Calculated properties

| Compound | Space group | Case | Method | Calculated Eg [eV] |
|---|---|---|---|---|
| LaMg2Ba | Fm-3m | - | GW (G₀W₀@PBEsol) | 0.00 |
| SnPt6Rh2 | P4_2/mnm | - | HSE06 | 0.00 |
| HfMgK2Se4 | P2/m | - | HSE06 | 1.79 |
| In2Mn3F8 | C2/m | - | r²SCAN+U+rVV10 | 3.05 |
| BiSc2NaO6 | R3 | under 8 GPa | HSE06 | 3.68 |
| InTiTe2 | R3m | - | HSE06 | 0.00 |
| In8Ir2Sr | Pbam | - | r²SCAN | 0.00 |
| Pb3B2O6 | R-3 | - | HSE06 | 2.87 |